Compound	Space group	Functional	Result
SrHf2TiN4	R-3m	DFT (r2SCAN)	magnetic moment 0.00 μB/formula unit
Hf3GaC2	P63/mmc	DFT (r2SCAN)	magnetic moment per formula unit 0.00 μB